DFT-r2SCAN run on Y2Ru5GeB2 (space group P4/mbm, No. 127) finished: cell volume = 278.8 Å³, number of formula units Z = 2, volume per atom = 13.94 Å³
PET-OMat-S (machine-learned potential) run on BaSrMg4 (space group Imm2) finished: cell volume = 417.5 Å³, number of formula units Z = 2
PET-MAD-S 1.6 (machine-learned potential) run on TiSiO4 (space group Cmmm) finished: conventional cell volume (12 atoms) = 108.8 Å³
DFT-r2SCAN run on Ta2NbMo3Co15Pt3 (space group P1, No. 1) (remark: doubtful) finished: unit cell volume = 297.6 Å³, number of formula units Z = 1, volume per atom = 12.40 Å³
DFT-HSE06 run on GdYPd6In (space group P3m1) finished: cell volume V = 171.0 Å³, number of atoms in the cell = 9
EAM (force field) run on W5Ag (space group Cmmm, No. 65) finished: unit cell volume = 197.3 Å³, number of formula units Z = 2
r2SCAN+D4 run on Sc2HfC2 (space group P-3m1, No. 164) finished: unit-cell volume (5 atoms) = 77.70 Å³
DFT-PBEsol run on Au2ClI (space group R-3m, No. 166) finished: unit cell volume (hexagonal axes) = 276.4 Å³, number of formula units Z = 3
DFT-r2SCAN run on CuTaO3 (space group R-3c) finished: volume of the conventional unit cell (hexagonal axes, Z = 6) = 330.0 Å³
DFT (LDA) run on NiAs-type titanium monoantimonide finished: volume of the unit cell (Z = 2) = 82.58 Å³, volume per atom = 20.65 Å³
DFT-PBEsol run on BaPt2CuAu2 (space group Cccm, No. 66) finished: conventional cell volume (Z = 4) = 464.0 Å³
DFT-r2SCAN run on AlMo(PO4)3 (space group R-3, No. 148) finished: cell volume (hexagonal axes) = 1317 Å³, number of formula units Z = 6
DFT-HSE06 run on Rb3K2LiSb2 (space group R-3m) finished: cell volume V (hexagonal axes, 24 atoms) = 961.9 Å³
r2SCAN+rVV10 run on Lu2Se3 (lutetium(III) selenide) (space group P21/m, No. 11) finished: unit cell volume (Z = 4) = 489.6 Å³
Tersoff (force field) run on 3C-silicon carbide finished: conventional cell volume (Z = 4) = 78.38 Å³, volume per atom = 9.798 Å³
DFT-PBEsol run on Y4Ir7Si6 (space group Im-3m, No. 229) finished: volume of the unit cell = 551.3 Å³, number of atoms in the cell = 34, volume per atom = 16.22 Å³